Calculated properties

formula	symmetry	functional	result	measured
VFe6Sn	P4/mmm, No. 123	r2SCAN + SOC	magnetic anisotropy energy 0.056 meV per magnetic atom; magnetic hardness parameter 0.59; bound on the energy product 433 kJ/m³; spin magnetisation 1.47 T	-
rutile SnO2	-	revPBE	formation energy -1.45 eV/atom	formation enthalpy -580 kJ/mol (rutile)
Hf3NbSn2	Amm2, No. 38	TM	density of states within about 0.4 eV of the Fermi level 0.758 states/eV per atom; energy of mixing from Nb2Sn and Hf2Sn in the I4/mmm structure 25.57 meV/atom	-
La3AgN	Pnma	r2SCAN+rVV10	states at the Fermi level 0.62 per eV per atom	-